Computed values

At the DFT (LDA) level, CsLiCl<sub>2</sub> (space group P4/nmm) shows a volume of the conventional unit cell of 205.3 Å³, a number of formula units Z of 2 and a volume per atom of 25.66 Å³. At the DFT-PBEsol level, SrLa<sub>2</sub>Se<sub>2</sub>F<sub>4</sub> (space group I4/mmm) shows a volume of the conventional unit cell (18 atoms) of 334.4 Å³. According to DFT (r2SCAN), Co<sub>2</sub>V<sub>3</sub>O<sub>10</sub> (space group C2) has a volume of the conventional unit cell of 278.1 Å³, a number of formula units Z of 2 and a volume per atom of 9.270 Å³. At the MACE-MPA-0 (machine-learned potential) level, Pb3SeTe2 (space group P-3m1) shows a volume of the conventional unit cell of 201.9 Å³, a number of formula units Z of 1 and a volume per atom of 33.65 Å³. At the r²SCAN+D3(BJ) level, CuO2 (space group Cmcm) shows a volume of the conventional unit cell of 108.9 Å³ and a number of formula units Z of 4. According to DFT (LDA), SrSO<sub>4</sub> (space group I4<sub>1</sub>/amd) has a volume of the conventional unit cell (Z = 4) of 319.5 Å³ and a volume per atom of 13.31 Å³. According to r²SCAN+rVV10, BiCu3O2(SeO3)2Br (space group Pmmn) has a volume of the conventional unit cell of 440.4 Å³ and a number of formula units Z of 2. According to SevenNet-l3i5 (machine-learned potential), Y<sub>4</sub>CSn<sub>2</sub> (space group I4/mmm) has a volume of the conventional unit cell (Z = 2) of 369.1 Å³. At the DFT (r2SCAN) level, Mg<sub>2</sub>ZnCo<sub>2</sub>O<sub>5</sub> (space group Imm2) shows a volume of the conventional unit cell of 236.2 Å³ and a number of atoms in the cell of 20. At the DFT (r2SCAN) level, Ruddlesden-Popper Sr<sub>3</sub>Fe<sub>2</sub>O<sub>6</sub> (space group I4/mmm) shows a volume of the conventional unit cell of 301.6 Å³ and a number of formula units Z of 2. At the HSE12s+SOC level, CaLaZr<sub>2</sub>O<sub>6</sub> (space group R32) shows a volume of the conventional unit cell (hexagonal axes) of 401.9 Å³, a number of atoms in the cell of 30 and a volume per atom of 13.40 Å³. According to DFT (r2SCAN), BaRh<sub>2</sub>Ge<sub>2</sub>As<sub>4</sub> (space group P-1) has a volume of the conventional unit cell (Z = 8) of 1606 Å³. At the r²SCAN+rVV10 level, VSe<sub>5</sub> (space group P-1) shows a volume of the conventional unit cell (Z = 2) of 295.3 Å³. According to DFT-PBEsol, cubic perovskite SrSnO<sub>3</sub> has a volume of the conventional unit cell of 66.95 Å³ and a number of atoms in the cell of 5. At the DFT-PBEsol level, Zr<sub>4</sub>CN<sub>3</sub> (space group P2/m) shows a volume of the conventional unit cell (8 atoms) of 96.20 Å³. According to DFT-PBEsol, TiIn3O6 (space group R3) has a volume of the conventional unit cell (hexagonal axes) of 368.3 Å³ and a number of atoms in the cell of 30. At the DFT (r2SCAN) level, MgCrMoO4 (space group C2) shows a volume of the conventional unit cell of 304.9 Å³ and a number of atoms in the cell of 28. According to DFT-PBEsol, In<sub>2</sub>O<sub>3</sub> (space group R-3) has a volume of the conventional unit cell (hexagonal axes, Z = 6) of 404.5 Å³ and a volume per atom of 13.48 Å³. According to DFT-PBE, ordered NaZn<sub>0.5</sub>Hg<sub>0.5</sub>As (space group P-4m2) has a volume of the conventional unit cell of 137.4 Å³ and a number of atoms in the cell of 6. According to DFT-PBEsol, SSeSn₃Te (space group C2) has a volume of the conventional unit cell (Z = 2) of 323.7 Å³ and a volume per atom of 26.98 Å³. At the DFT (r2SCAN) level, MoRuNi<sub>2</sub> (space group C2/m) shows a volume of the conventional unit cell of 99.44 Å³, a number of atoms in the cell of 8 and a volume per atom of 12.43 Å³. According to DFT (r2SCAN), Mn<sub>4</sub>P (space group Pm-3m) (remark: not the ground state) has a volume of the conventional unit cell of 85.22 Å³ and a number of atoms in the cell of 5. According to rVV10, In<sub>3</sub>Bi<sub>2</sub>SbS<sub>6</sub> (space group Cm) has a volume of the conventional unit cell of 662.1 Å³ and a number of atoms in the cell of 24. According to SevenNet-l3i5 (machine-learned potential), Au3Cu (space group P63/mmc) has a volume of the conventional unit cell (8 atoms) of 133.8 Å³. According to hybrid DFT (HSE06), Nb2RuTi3 (space group P63/mmc) has a volume of the conventional unit cell of 199.0 Å³ and a number of atoms in the cell of 12. According to MACE-MPA-0 (machine-learned potential), MgInAlO4 (space group R3m) has a volume of the conventional unit cell (hexagonal axes, 21 atoms) of 242.3 Å³ and a volume per atom of 11.54 Å³. At the MACE-MPA-0 (machine-learned potential) level, YMo2B6 (space group P6/mmm) shows a volume of the conventional unit cell of 87.38 Å³ and a number of formula units Z of 1. At the r²SCAN+rVV10 level, Li2CuAlP2 (space group P-4m2) shows a volume of the conventional unit cell of 88.14 Å³, a number of atoms in the cell of 6 and a volume per atom of 14.69 Å³. At the DFT-PBEsol level, GeC (space group R3m) shows a volume of the conventional unit cell (hexagonal axes) of 640.9 Å³ and a number of atoms in the cell of 54. At the DFT (r2SCAN) level, KBa2Ta3O10 (space group P4/mmm) shows a volume of the conventional unit cell (16 atoms) of 244.3 Å³. According to r²SCAN+D4, Mg<sub>4</sub>CdZnS<sub>6</sub> (space group P2/m) has a volume of the conventional unit cell of 212.1 Å³, a number of formula units Z of 1 and a volume per atom of 17.67 Å³. At the SevenNet-l3i5 (machine-learned potential) level, WMo<sub>2</sub> (space group Fmmm) shows a volume of the conventional unit cell (Z = 4) of 192.2 Å³ and a volume per atom of 16.01 Å³.